Calculated properties

Within r²SCAN+rVV10, TeOF2 in P21 is found to have a unit cell volume (Z = 4) of 233.9 Å³.

Within DFT (r2SCAN), SrTiO3 in R-3 is found to have a volume of the conventional unit cell (hexagonal axes, Z = 6) of 398.9 Å³.

O3-type sodium chromium disulfide in No. 166 was studied in DFT (r2SCAN), where its volume of the conventional unit cell (hexagonal axes, Z = 3) equals 214.3 Å³.

Within DFT-PBEsol, AlCuSSe in No. 25 is found to have a unit cell volume of 78.41 Å³ and a number of formula units Z of 1.

NiIn2O4 in Fd-3m was studied in PET-OMat-S (machine-learned potential), where its conventional cell volume equals 741.5 Å³ and its number of formula units Z equals 8.

Within SevenNet-0 (machine-learned potential), Zn$_{2}$SnO$_{3}$ in No. 8 is found to have a unit cell volume of 379.2 Å³ and a number of atoms in the cell of 24.

Within DFT (r2SCAN), FePt2Ag in C2/m is found to have a volume of the unit cell (Z = 2) of 121.1 Å³.

hcp iridium was studied in MEAM (force field), where its cell volume V equals 28.34 Å³ and its number of atoms in the cell equals 2.

Ga$_{7}$NP$_{6}$ in No. 119 was studied in PET-OMAD-S (machine-learned potential), where its conventional cell volume equals 521.4 Å³, its number of atoms in the cell equals 28 and its volume per atom equals 18.62 Å³.

Within r²SCAN+rVV10, PbBI$_{5}$ in No. 82 is found to have a unit cell volume of 538.6 Å³, a number of atoms in the cell of 14 and a volume per atom of 38.47 Å³.

Within DFT (r2SCAN), Al$_{2}$In$_{2}$AsSb$_{3}$ in No. 6 is found to have a cell volume V (8 atoms) of 243.5 Å³ and a volume per atom of 30.43 Å³.

MoNb$_{2}$Zr$_{3}$N$_{6}$ in No. 156 was studied in vdW-DF2, where its unit cell volume (Z = 1) equals 144.4 Å³.

rock-salt cadmium telluride in No. 225 was studied in DFT (LDA), where its unit cell volume equals 210.1 Å³ and its number of atoms in the cell equals 8.

In$_{5}$PAs$_{2}$Sb$_{2}$ in No. 160 was studied in DFT (LDA), where its unit cell volume (hexagonal axes, 30 atoms) equals 889.7 Å³.

orthorhombic Sc₄HgS₂ (scandium mercury sulfide) in Cmcm, #63 was studied in DFT (r2SCAN), where its unit-cell volume (28 atoms) equals 566.2 Å³.

perovskite TcCaO$_{3}$ was studied in DFT (r2SCAN), where its unit cell volume equals 231.8 Å³ and its number of formula units Z equals 4.